Simulation summary

CrB4O6N in F-43m, No. 216, temperature: 300, grain: 20
functional: Boltzmann equation in r2SCAN+U
r2SCAN+U BTE mode-averaged phonon linewidth normalized by frequency at 300 K: 0.26 %
off-diagonal share of the phonon thermal conductivity at 300 K in an r2SCAN+U BTE calculation: 0.35 %

delafossite CuAlO2 in R-3m, temperature: 300
functional: Boltzmann equation in r2SCAN+U
r2SCAN+U BTE mode-averaged phonon linewidth normalized by frequency at 300 K: 1.94 %
off-diagonal share of the phonon thermal conductivity at 300 K in an r2SCAN+U BTE calculation: 0.28 %

Ag2CuFeO4 in P2/m, No. 10, temperature: 300, grain: 1
functional: Boltzmann equation in r2SCAN+U
r2SCAN+U BTE mode-averaged phonon linewidth normalized by frequency at 300 K: 1.24 %
off-diagonal share of the phonon thermal conductivity at 300 K in an r2SCAN+U BTE calculation: 1.05 %